Calculated properties

crystal, space group, case, functional, remark, result
triclinic C17H13NO3, "P-1, #2", -, r²SCAN+rVV10, -, formation energy per atom -0.14 eV per atom
triclinic C13H12N2O, "P-1, #2", -, r²SCAN+rVV10, -, number of electrons in occupied 2p states per C atom 2.8; occupied C 2p band center relative to the valence band maximum -4.65 eV; number of electrons in occupied 1s states per H atom 0.7; occupied H 1s band center relative to the valence band maximum -5.56 eV; number of electrons in occupied 2p states per O atom 4.6; occupied O 2p band center relative to the valence band maximum -2.87 eV
tetragonal MnNiZn2, "I4/mmm, #139", -, r2SCAN, -, C11 146 GPa; C12 126 GPa; C13 107 GPa; C33 115 GPa; C44 97.9 GPa; C66 69.5 GPa
trigonal Hg3Cd3SeTe5, "P3m1, #156", -, PBEsol, doubtful, "κ_l,avg (300 K) 1.310 W m⁻¹ K⁻¹; c-axis component of the lattice thermal conductivity tensor at 300 K 1.170 W m⁻¹ K⁻¹; orientation-averaged phonon thermal conductivity at 300 K for isotopically pure material 1.317 W m⁻¹ K⁻¹"
orpiment (As2S3), -, -, r²SCAN+rVV10, -, valence-band hole effective mass at an angle of 3° to c 0.55 m_0; hole effective mass along [010] 1.6 m_0; hole eff. mass (3° from bc-plane normal) 6.0 m_0
monoclinic MgZr2Nb, "C2/m, #12", -, r2SCAN, -, ratio of absorption cross-section to particle volume for a small sphere suspended in water at wavelengths of 400 to 700 nm 15 μm²/μm³; ratio of absorption cross-section to particle volume for a small sphere suspended in water at wavelengths of 700 to 1350 nm 4.0 μm²/μm³
SrGaPaO5, C2/c, -, r2SCAN, -, formation energy per atom -3.18 eV per atom
hexagonal CaLaNi8C2, "P6/mmm, #191", -, r2SCAN, -, C11 223 GPa; C12 148 GPa; C13 93.0 GPa; C33 300 GPa; C44 61.7 GPa
Fr4Sr3F10, I4/mmm, -, r2SCAN, -, theoretical band gap 6.19 eV
rhombohedral Au2InSb, "R-3m, #166", -, r2SCAN, -, number of electrons in occupied 5s states per Sb atom 1.8; occupied Sb 5s band center relative to the Fermi level -9.21 eV; number of electrons in occupied 5p states per Sb atom 3.3; occupied Sb 5p band center relative to the Fermi level -3.47 eV
theta-Al2O3, -, nitrogen–vacancy defect pair (N_O–Va_Al), HSE06, N_O–v_Al(-3) may not be converged; N_O–v_Al can rearrange into a lower defect, (-3/-2) thermodynamic transition level above the valence band edge 3.47 eV; (-3/-2) thermodynamic transition level below the conduction band edge 3.10 eV
monoclinic Pa2O3Br4, "C2/m, #12", -, HSE06, -, theoretical band gap 3.15 eV